DFT results

- Na₆ZnS₄ [P6₃mc]: r²SCAN highest polar LO phonon frequency 327 cm-1
- K₂Ga₃ [I4/mmm]: r²SCAN highest polar LO phonon frequency 200 cm-1
- HgZnSe₂ [Pmn2₁]: r2SCAN and r2SCAN+rVV10 highest polar LO phonon frequency 233 cm-1
- Sr₂B₂O₅ [P-1]: r²SCAN highest polar LO phonon frequency 1479 cm-1
- SrHBr [P4/nmm]: r²SCAN highest polar LO phonon frequency 1032 cm-1
- Sr₂ZnBiSb [Cmc2₁]: r2SCAN and r2SCAN+rVV10 highest polar LO phonon frequency 169 cm-1
- Ba₂Si₃O₈ [P2₁/c]: r²SCAN highest polar LO phonon frequency 1162 cm-1
- PbP₇ [P2₁/c]: r²SCAN highest polar LO phonon frequency 488 cm-1
- NaAlTe₂ [I4/mcm]: r2SCAN and r2SCAN+rVV10 highest polar LO phonon frequency 334 cm-1
- Rb₃Sc₂Cl₉ [R-3c]: r2SCAN and r2SCAN+rVV10 highest polar LO phonon frequency 392 cm-1
- Gd₃CdAlS₇ [P6₃]: r2SCAN and HSE06 highest polar LO phonon frequency 479 cm-1
- BaNdGaO4 [P212121]: r²SCAN highest polar LO phonon frequency 709 cm-1